{"compound": "B2NbNi2", "space_group": "No. 12", "method": "r²SCAN", "E_form [eV per atom]": -0.4}
{"compound": "Ba2ClO3Sc", "space_group": "No. 129", "method": "r²SCAN shifted to the HSE06 gap", "refractive index at 589 nm (E ⊥ c)": 1.93, "refractive index at 589 nm for light polarized along c": 1.96}
{"compound": "CeLaO2Os2P2", "space_group": "No. 99", "method": "r²SCAN", "PDOS(E_F) of oxygen 2p orbitals per eV per atom of O": 0.032}
{"compound": "O9Y2Zr3", "space_group": "No. 2", "method": "r²SCAN", "atomic volume [Å³ per atom]": 13}
{"compound": "CaIrO3-type Ga2O3", "space_group": "No. 63", "method": "SevenNet-0 (machine-learned potential)", "structural energy difference relative to the C2/m form [meV/atom]": 257.1}
{"compound": "Ga2Sn5Sr5", "space_group": "No. 12", "method": "r²SCAN", "total DOS at the Fermi energy calculated with SOC [per eV per atom]": 0.40}
{"compound": "CeCrBO5", "space_group": "C2/c", "method": "r²SCAN+U", "formation energy relative to the convex hull [meV/atom]": 91, "mass per unit volume [g/cm³]": 5.69}
{"compound": "Ra2Yb(BO3)2", "space_group": "C2/m", "method": "r²SCAN", "free-carrier plasma frequency [eV]": 0.58, "root-mean-square Fermi velocity [×10⁵ m/s]": 1.63, "resistivity–mean free path product (ρλ) [×10⁻¹⁶ Ω m²]": 523, "smallest intraband plasma frequency [eV]": 0.52, "Drude plasma energy (maximum over directions) [eV]": 0.69, "ρλ product along the best axis [×10⁻¹⁶ Ω m²]": 430}
{"compound": "CuDy3GeSe7", "space_group": "No. 173", "method": "r²SCAN", "5d orbital population per Dy atom (occupied states)": 1.8, "3d orbital population per Cu atom (occupied states)": 9.7, "occupied Cu 3d band center relative to the valence band maximum [eV]": -1.80, "4s orbital population per Ge atom (occupied states)": 1.3, "occupied Ge 4s band center relative to the valence band maximum [eV]": -9.74, "4p orbital population per Ge atom (occupied states)": 2.2}
{"compound": "Fm-3m ThSe(100) on P4/nmm NaMgAs(001)", "method": "r²SCAN+rVV10 with HSE06 band edges", "remark": "this method failed a lab check: a barrier's change between two metals on one substrate", "n-SBH [eV]": -0.33, "p-SBH [eV]": 2.09}
{"compound": "Mg3PbSeTe3", "space_group": "No. 156", "method": "GGA-PBEsol", "E_form [eV per atom]": -0.7}
{"compound": "CaCoGe2Ir", "space_group": "No. 119", "method": "r²SCAN", "average Bader charge of Ca [e]": 1.42, "average Bader charge of Co [e]": -0.06, "average Bader charge of Ir [e]": -1.07, "average Bader charge of Ge [e]": -0.14}
{"compound": "ordered BaSe0.25Te0.75", "space_group": "No. 65", "system": "antimony at the selenium position, 1 in 4", "method": "optB86b-vdW", "remark": "doubtful: the k-mesh, or the interpolation on it, may be too coarse", "computed largest energy gap near the Fermi level [eV]": 1.122, "computed HOMO-LUMO gap [eV]": 0.000}
{"compound": "Cu2O12Ti5", "space_group": "No. 14", "method": "r²SCAN+U+rVV10", "atomic volume [Å³ per atom]": 10}
{"compound": "La4O4S3", "space_group": "No. 38", "method": "r²SCAN", "smallest sulfur–sulfur separation d_min [Å]": 2.15, "nearest-neighbour La–O distance [Å]": 2.34, "nearest-neighbour La–S distance [Å]": 3.10}
{"compound": "HfPdZr2", "space_group": "No. 123", "method": "HSE", "density of states N(E) averaged over approximately E_F ± 0.2 eV [states/eV per atom]": 0.762, "G_H [GPa]": 46.54, "VRH Young's modulus [GPa]": 123.7, "elastic stiffness coefficient c11 [GPa]": 200.5, "elastic stiffness coefficient c12 [GPa]": 66.35, "elastic stiffness coefficient c13 [GPa]": 107.6}